Within SevenNet-l3i5 (machine-learned potential), Fe4PdPtB4 (No. 83) is found to have a volume of the unit cell (10 atoms) of 99.00 Å³ and a volume per atom of 9.900 Å³.
Within PET-MAD-S 1.6 (machine-learned potential), KIn2ClBr2 (No. 139) is found to have a volume of the unit cell of 417.9 Å³, a number of atoms in the cell of 12 and a volume per atom of 34.83 Å³.
Within r2SCAN, Ca2ThMn4Si4 (No. 139) is found to have a volume of the unit cell of 422.2 Å³, a number of formula units Z of 2 and a volume per atom of 19.19 Å³.
Ga2AlInO6 (Cm) was studied in PBE, where its volume of the unit cell equals 232.0 Å³ and its number of atoms in the cell equals 20.
Within r2SCAN, Ti4GeSi7 (No. 24) is found to have a volume of the unit cell of 681.1 Å³, a number of atoms in the cell of 48 and a volume per atom of 14.19 Å³.
Within r2SCAN+rVV10, AgCd2AlTe4 (No. 121) is found to have a volume of the unit cell (16 atoms) of 517.9 Å³ and a volume per atom of 32.37 Å³.
Within SevenNet-l3i5 (machine-learned potential), AuScTe2 (No. 122) is found to have a volume of the unit cell (Z = 4) of 546.3 Å³.
Within r2SCAN, Pb4TiRuO8 (Cmmm) is found to have a volume of the unit cell of 397.6 Å³ and a number of formula units Z of 2.
Cs3SbS2F4 (No. 7) was studied in r2SCAN+rVV10, where its volume of the unit cell (Z = 4) equals 1053 Å³.
Within MACE-MPA-0 (machine-learned potential), MgZnO2 (Amm2) is found to have a volume of the unit cell of 238.5 Å³ and a number of atoms in the cell of 24.
C5H7N3O3 (No. 14) was studied in r2SCAN+rVV10, where its volume of the unit cell equals 650.2 Å³, its number of formula units Z equals 4 and its volume per atom equals 9.030 Å³.
MoO3 (No. 40) was studied in optB88-vdW, where its volume of the unit cell (16 atoms) equals 245.9 Å³.